DFT results

Q: What does DFT (r2SCAN) give for rhombohedral Ni2CuSi4 [#166]?
A: The nickel electric field gradient (Vzz) is 0.83 ×10²¹ V/m², the nickel electric field gradient (EFG) asymmetry parameter is 0.00, the Ni quadrupolar coupling constant CQ (absolute value) is 3.24 MHz, the position of the highest-frequency peak in the nickel NQR spectrum is 1.62 MHz, the copper electric field gradient (Vzz) is -6.29 ×10²¹ V/m² and the copper electric field gradient (EFG) asymmetry parameter is 0.00.

Q: What does DFT (r2SCAN) give for triclinic Rb2CdCr2O8·2H2O [#2]?
A: The r2SCAN band gap before spin-orbit correction is 3.00 eV.

Q: What does derived from diffusion Monte Carlo on cohesion (with LDA's fixed nodes) and from the RPA on formation and cohesion (on r2SCAN's orbitals) give for orthorhombic SrCaMgP2 [#36]?
A: The RPA underbinding in the cohesive energy is 0.13 eV atom⁻¹.

Task: estimate the r2SCAN+rVV10 result for orthorhombic KHgPuSe3 [#63].
Answer: distance between the nearest mercury and selenium atoms 2.59 Å, distance between the nearest plutonium and selenium atoms 2.95 Å and distance between the nearest potassium and selenium atoms 3.30 Å